{"formula": "Ba3Co2RuO9 (barium cobalt ruthenium oxide)", "sg": "Cm", "xc": "r²SCAN+U", "vibrational entropy (50 K) [J/(mol K)]": 28, "vibrational entropy (100 K) [J/(mol K)]": 94, "vibrational entropy (200 K) [J/(mol K)]": 225, "vibrational entropy (298 K) [J/(mol K)]": 333, "vibrational entropy (600 K) [J/(mol K)]": 562, "vibrational entropy (1000 K) [J/(mol K)]": 746}
{"formula": "Pd7Cu3 intermetallic", "sg": "C2/m", "xc": "DFT-r2SCAN", "energy above hull [meV/atom]": 9, "cohesive energy [eV/atom]": 4.10, "states at Fermi level [per eV per atom]": 0.99, "unenhanced Sommerfeld coefficient [mJ/(mol K²)]": 23.3, "density [g/cm³]": 11.12}
{"formula": "Ca2Ti2As2OCl2", "sg": "I4/mmm", "xc": "PBEsol+DMFT", "electronic heat capacity coefficient γ [mJ/(mol K²)]": 14.724}
{"formula": "AlCo2Ni intermetallic", "sg": "P4/mmm", "xc": "PBEsol+DMFT", "electronic heat capacity coefficient γ [mJ/(mol K²)]": 54.28}
{"formula": "Ba2CaP2", "sg": "P21/c", "xc": "r²SCAN+rVV10", "vibrational entropy (50 K) [J/(mol K)]": 32.0, "vibrational entropy (100 K) [J/(mol K)]": 78.5, "vibrational entropy (200 K) [J/(mol K)]": 148.0, "vibrational entropy (298 K) [J/(mol K)]": 194.0, "vibrational entropy (600 K) [J/(mol K)]": 279.0, "vibrational entropy (1000 K) [J/(mol K)]": 342.0}
{"formula": "CuF3 (copper fluoride)", "sg": "P6_322", "xc": "DFT-r2SCAN", "isochoric heat capacity (50 K) [J/(mol K)]": 8.4, "isochoric heat capacity (100 K) [J/(mol K)]": 31.2, "isochoric heat capacity (200 K) [J/(mol K)]": 65.6, "isochoric heat capacity (298 K) [J/(mol K)]": 80.8, "isochoric heat capacity (600 K) [J/(mol K)]": 94.4, "isochoric heat capacity (1000 K) [J/(mol K)]": 97.6}
{"formula": "Ca6SeS5", "sg": "C2/m", "xc": "DFT-r2SCAN", "isochoric heat capacity (50 K) [J/(mol K)]": 53, "isochoric heat capacity (100 K) [J/(mol K)]": 166, "isochoric heat capacity (200 K) [J/(mol K)]": 253, "isochoric heat capacity (298 K) [J/(mol K)]": 277, "isochoric heat capacity (600 K) [J/(mol K)]": 294, "isochoric heat capacity (1000 K) [J/(mol K)]": 298}
{"formula": "SrAu2ZnIn intermetallic", "sg": "I-4m2", "xc": "DFT-r2SCAN", "energy above hull [meV/atom]": 22, "cohesive energy [eV/atom]": 3.08, "states at Fermi level [per eV per atom]": 0.48, "unenhanced Sommerfeld coefficient [mJ/(mol K²)]": 5.70, "density [g/cm³]": 9.52, "formation energy with spin-orbit coupling [eV/atom]": -0.591}
{"formula": "Cu3AsSe2S2", "sg": "C2", "xc": "DFT-r2SCAN", "isochoric heat capacity (50 K) [J/(mol K)]": 64.0, "isochoric heat capacity (100 K) [J/(mol K)]": 125.6, "isochoric heat capacity (200 K) [J/(mol K)]": 173.6, "isochoric heat capacity (298 K) [J/(mol K)]": 186.4, "isochoric heat capacity (600 K) [J/(mol K)]": 196.0, "isochoric heat capacity (1000 K) [J/(mol K)]": 198.4}
{"formula": "CaV4O10 (calcium vanadium oxide)", "sg": "Pmm2", "xc": "DFT-r2SCAN", "energy above hull [meV/atom]": 41, "cohesive energy [eV/atom]": 5.98, "states at Fermi level [per eV per atom]": 0.29, "unenhanced Sommerfeld coefficient [mJ/(mol K²)]": 10.3, "density [g/cm³]": 3.49}
{"formula": "amorphous Ge40Te36Se24", "xc": "r²SCAN+rVV10", "remark": "a learned potential made the glass", "vibrational entropy at 300 K [k_B per atom]": 5.27, "zero-point energy [meV/atom]": 23.2}
{"formula": "Cu2SnO3 (copper tin oxide)", "sg": "Imm2", "xc": "DFT-r2SCAN", "energy above hull [meV/atom]": 345, "cohesive energy [eV/atom]": 4.11, "states at Fermi level [per eV per atom]": 0.18, "unenhanced Sommerfeld coefficient [mJ/(mol K²)]": 2.52, "density [g/cm³]": 6.27, "formation energy with spin-orbit coupling [eV/atom]": -0.843}
{"formula": "Sr2FeH6 (strontium iron hydride)", "sg": "Fm-3m", "xc": "DFT-r2SCAN", "vibrational entropy (50 K) [J/(mol K)]": 9.9, "vibrational entropy (100 K) [J/(mol K)]": 36.9, "vibrational entropy (200 K) [J/(mol K)]": 81.0, "vibrational entropy (298 K) [J/(mol K)]": 117.9, "vibrational entropy (600 K) [J/(mol K)]": 210.6, "vibrational entropy (1000 K) [J/(mol K)]": 303.3}
{"formula": "HfFeBC", "sg": "P4/nmm", "xc": "PBEsol+DMFT", "remark": "not the ground state", "electronic heat capacity coefficient γ [mJ/(mol K²)]": 12.296}
{"formula": "InAl2N3 (indium aluminum nitride)", "sg": "Cmc2_1", "xc": "r²SCAN, harmonic, at constant volume", "harmonic heat capacity at 298 K by r2SCAN [J/(mol K)]": 98.4}
{"formula": "Cu3Zn2 intermetallic", "sg": "R-3m", "xc": "DFT-r2SCAN", "energy above hull [meV/atom]": 49, "cohesive energy [eV/atom]": 2.97, "states at Fermi level [per eV per atom]": 0.27, "unenhanced Sommerfeld coefficient [mJ/(mol K²)]": 3.25, "density [g/cm³]": 8.68}
{"formula": "SrGd2O4 (strontium gadolinium oxide)", "sg": "Pnma", "xc": "a learned potential, harmonic, at constant volume, without any electrons' part, on a structure that the potential relaxed and DFT didn't", "harmonic heat capacity at 298 K by a learned potential [J/(mol K)]": 149.1}
{"formula": "Ti2MoNi intermetallic", "sg": "P4/mmm", "xc": "PBEsol+DMFT", "electronic heat capacity coefficient γ [mJ/(mol K²)]": 10.348}
{"formula": "Ti3IrO", "sg": "Cmcm", "xc": "DFT-r2SCAN", "energy above hull [meV/atom]": 0.0, "cohesive energy [eV/atom]": 6.40, "states at Fermi level [per eV per atom]": 0.66, "unenhanced Sommerfeld coefficient [mJ/(mol K²)]": 7.85, "density [g/cm³]": 8.71, "formation energy with spin-orbit coupling [eV/atom]": -1.601}
{"formula": "Al2S2Te", "sg": "I4_1md", "xc": "DFT-PBEsol", "lowest optical phonon at the zone centre (negative if imaginary) [cm⁻¹]": 54.17, "mean linear thermal expansion coefficient at 300 K [10⁻⁶/K]": 8.938, "mean Grüneisen parameter at 300 K": 0.519, "heat capacity at constant pressure at 300 K [J/(mol K)]": 108.90, "entropy at 298.15 K [J/(mol K)]": 146.50}
{"formula": "ScMgZnAl intermetallic", "sg": "F-43m", "xc": "DFT-r2SCAN", "energy above hull [meV/atom]": 100, "cohesive energy [eV/atom]": 2.97, "states at Fermi level [per eV per atom]": 0.25, "unenhanced Sommerfeld coefficient [mJ/(mol K²)]": 2.36, "density [g/cm³]": 3.67}
{"formula": "K2LiCoH6 (potassium lithium cobalt hydride)", "sg": "P-3m1", "xc": "DFT-r2SCAN", "vibrational entropy (50 K) [J/(mol K)]": 17, "vibrational entropy (100 K) [J/(mol K)]": 50, "vibrational entropy (200 K) [J/(mol K)]": 105, "vibrational entropy (298 K) [J/(mol K)]": 149, "vibrational entropy (600 K) [J/(mol K)]": 257, "vibrational entropy (1000 K) [J/(mol K)]": 361}
{"formula": "Ni2AgGa2 intermetallic", "sg": "P4/mbm", "xc": "DFT-r2SCAN", "energy above hull [meV/atom]": 89, "cohesive energy [eV/atom]": 3.80, "states at Fermi level [per eV per atom]": 0.44, "unenhanced Sommerfeld coefficient [mJ/(mol K²)]": 5.15, "density [g/cm³]": 9.11}
{"formula": "amorphous hafnium lanthanum silicon oxide (Hf0.6La0.27Si0.13O1.865)", "xc": "r²SCAN+rVV10", "remark": "a learned potential made the glass", "vibrational entropy at 300 K [k_B per atom]": 2.55, "zero-point energy [meV/atom]": 67.6}
{"formula": "Mn2CrO4 (manganese chromium oxide)", "sg": "C2/c", "xc": "r²SCAN+U", "vibrational entropy (50 K) [J/(mol K)]": 4.2, "vibrational entropy (100 K) [J/(mol K)]": 22.4, "vibrational entropy (200 K) [J/(mol K)]": 71.4, "vibrational entropy (298 K) [J/(mol K)]": 118.3, "vibrational entropy (600 K) [J/(mol K)]": 222.6, "vibrational entropy (1000 K) [J/(mol K)]": 307.3}
{"formula": "LiBa2AuBi2 intermetallic", "sg": "P-6m2", "xc": "r²SCAN+rVV10", "energy above hull [meV/atom]": 3, "cohesive energy [eV/atom]": 3.47, "states at Fermi level [per eV per atom]": 0.02, "unenhanced Sommerfeld coefficient [mJ/(mol K²)]": 0.30, "density [g/cm³]": 7.63, "formation energy with spin-orbit coupling [eV/atom]": -0.956}
{"formula": "Li3Ce2PaSe6", "sg": "C2/m", "xc": "DFT-r2SCAN", "cohesive energy [eV/atom]": 4.62, "states at Fermi level [per eV per atom]": 0.45, "unenhanced Sommerfeld coefficient [mJ/(mol K²)]": 12.7, "density [g/cm³]": 5.55, "formation energy with spin-orbit coupling [eV/atom]": -1.764}
{"formula": "Mn2FeGeN", "sg": "I4/mcm", "xc": "PBEsol+DMFT", "electronic heat capacity coefficient γ [mJ/(mol K²)]": 32.770}
{"formula": "KZr2Se4 (potassium zirconium selenide)", "sg": "Cmcm", "xc": "r²SCAN+rVV10, harmonic, at constant volume", "harmonic heat capacity at 298 K by r2SCAN [J/(mol K)]": 167.3}
{"formula": "MgZr2Ni2 intermetallic", "sg": "P4/mbm", "xc": "DFT-r2SCAN", "energy above hull [meV/atom]": 0.0, "cohesive energy [eV/atom]": 4.85, "states at Fermi level [per eV per atom]": 0.64, "unenhanced Sommerfeld coefficient [mJ/(mol K²)]": 7.50, "density [g/cm³]": 6.30}
{"formula": "CoZn15", "sg": "P-6m2", "xc": "DFT-r2SCAN", "energy above hull [meV/atom]": 35, "cohesive energy [eV/atom]": 1.68, "states at Fermi level [per eV per atom]": 0.22, "unenhanced Sommerfeld coefficient [mJ/(mol K²)]": 8.3, "density [g/cm³]": 7.89}
{"formula": "AgBSe2", "sg": "I-42d", "xc": "DFT-r2SCAN", "vibrational entropy (50 K) [J/(mol K)]": 22.4, "vibrational entropy (100 K) [J/(mol K)]": 52.4, "vibrational entropy (200 K) [J/(mol K)]": 98.4, "vibrational entropy (298 K) [J/(mol K)]": 130.8, "vibrational entropy (600 K) [J/(mol K)]": 195.2, "vibrational entropy (1000 K) [J/(mol K)]": 245.2}